Calculated properties

LiMo3O4(PO4)3 (space group P-1) | r²SCAN+U | V_zz(Li): 0.12 ×10²¹ V/m² | EFG asymmetry parameter η at the Li site: 0.63 | size of the Li NMR quadrupolar coupling C_Q: 0.116 MHz | highest NQR transition frequency for Li: 0.062 MHz
VF2 (space group P-3m1) | r²SCAN+U+rVV10 | interlayer sliding barrier: 4.87 meV Å⁻²